Computed values

[MACE-MPA-0+D3(BJ) (machine-learned potential)] ZrSiO4 (P4/nbm): volume of the conventional unit cell (Z = 2) = 119.8 Å³, volume per atom = 9.980 Å³